Simulation summary

r2SCAN meta-GGA gives tetragonal ordered Hf0.5Zr0.5Al3 (space group I4mm) a permittivity at 633 nm (ε1) of 1.7 and a permittivity at 633 nm (ε2) of 32.

r2SCAN meta-GGA gives monoclinic ZnCu3Pt2 (space group P21/m) a permittivity at 633 nm (ε1) of -9.9 and a permittivity at 633 nm (ε2) of 16.

r2SCAN meta-GGA predicts that MgPd8Sn2 (space group Immm) has a permittivity at 633 nm (ε1) of -7.1 and a permittivity at 633 nm (ε2) of 20.

r2SCAN meta-GGA predicts that CaAuGaAl2 (space group I4mm) has a permittivity at 633 nm (ε1) of 12 and a permittivity at 633 nm (ε2) of 26.

r²SCAN+rVV10 gives monoclinic IrRhLa4Te2 (space group P2/m) a permittivity at 633 nm (ε1) of 13 and a permittivity at 633 nm (ε2) of 7.5.

r2SCAN meta-GGA predicts that Li2AuCd2 (space group C2/m) has a permittivity at 633 nm (ε1) of -18 and a permittivity at 633 nm (ε2) of 9.5.

r2SCAN meta-GGA predicts that tetragonal ZnNi3Ca2As4 (space group P-4m2) has a permittivity at 633 nm (ε1) of -0.04 and a permittivity at 633 nm (ε2) of 6.5.

r2SCAN meta-GGA predicts that orthorhombic InSr2Si2 (space group Cmmm) has a permittivity at 633 nm (ε1) of -1.9 and a permittivity at 633 nm (ε2) of 14.

r2SCAN meta-GGA predicts that orthorhombic Cu4ZrSc2Si4 (space group Immm) has a permittivity at 633 nm (ε1) of 12 and a permittivity at 633 nm (ε2) of 19.

r2SCAN meta-GGA gives orthorhombic AlZn6Mg5 (space group Immm) a permittivity at 633 nm (ε1) of -30 and a permittivity at 633 nm (ε2) of 18.

r²SCAN+rVV10 predicts that monoclinic NbSe2S (space group P21/m) has a permittivity at 633 nm (ε1) of 3.7 and a permittivity at 633 nm (ε2) of 6.1.

r2SCAN meta-GGA predicts that hexagonal BiZr4As2P (space group P-6m2) has a permittivity at 633 nm (ε1) of -2.1 and a permittivity at 633 nm (ε2) of 19.

r2SCAN meta-GGA gives tetragonal Ga3Rh4Y2Ge (space group P-4m2) a permittivity at 633 nm (ε1) of -2.8 and a permittivity at 633 nm (ε2) of 15.

r²SCAN+rVV10 predicts that trigonal Cd2EuAs2 (space group P-3m1) has a permittivity at 633 nm (ε1) of 13 and a permittivity at 633 nm (ε2) of 5.0.

r2SCAN meta-GGA predicts that cubic PtLaRa2O6 (space group Fm-3m) has a permittivity at 633 nm (ε1) of 3.8 and a permittivity at 633 nm (ε2) of 0.74.

r²SCAN+rVV10 predicts that orthorhombic La3Se2S (space group Immm) has a permittivity at 633 nm (ε1) of -1.9 and a permittivity at 633 nm (ε2) of 2.2.